{"formula": "cubic FeBiO3", "xc": "PET-OMat-S (machine-learned potential)", "volume of the conventional unit cell [Å³]": 61.05, "number of atoms in the cell": 5}
{"formula": "cubic PbGe53", "sg": "F-43m", "xc": "r2SCANh", "cell volume V [Å³]": 4944, "number of atoms in the cell": 216, "volume per atom [Å³]": 22.89}